| formula | symmetry | functional | remark | result |
|---|---|---|---|---|
| AgInOS | P21/c | MACE-MPA-0 (machine-learned potential) | doubtful | unit cell volume 328.6 Å³; number of atoms in the cell 16; volume per atom 20.54 Å³ |
| rhombohedral barium nitride | R-3c | r2SCAN+rVV10 | - | cell volume (hexagonal axes, Z = 6) 778.8 Å³ |
| B2 IrAl | - | SCAN | - | volume of the unit cell 25.98 Å³; number of formula units Z 1 |
| hexagonal Ta4Fe3 | P6/mmm | r2SCAN | - | volume of the conventional unit cell (7 atoms) 104.9 Å³ |
| H2Cl2O5 | P1 | PBE+D3 | - | unit-cell volume (9 atoms) 134.1 Å³ |
| rhombohedral Ba3ZnO4 | R-3c | r2SCAN+rVV10 | - | cell volume (hexagonal axes) 880.8 Å³; number of atoms in the cell 48 |
| tetragonal HfTaAu | P4/nmm | PBEsol | - | unit cell volume (6 atoms) 110.4 Å³ |
| tetragonal TiNiCuAl | P4mm | EAM (force field) | doubtful: it relaxed to a cell whose proportions differ from the given one's by over 8% | unit-cell volume 57.49 Å³; number of formula units Z 1 |
| monoclinic ordered Sn0.25Si0.25Ge0.5 | Cm | GFN1-xTB (tight binding) | - | cell volume V (24 atoms) 605.1 Å³ |
| monoclinic Ba3Ti2O6(O2) | Cm | r2SCAN+U+rVV10 | - | unit cell volume (26 atoms) 375.7 Å³; volume per atom 14.45 Å³ |
| tetragonal PuGa | P4/mmm | PET-OMat-S (machine-learned potential) | not the ground state | unit cell volume 43.11 Å³; number of formula units Z 1 |
| tetragonal LiCuAl2Se4 | I-4 | r2SCAN | - | unit cell volume 356.0 Å³; number of atoms in the cell 16 |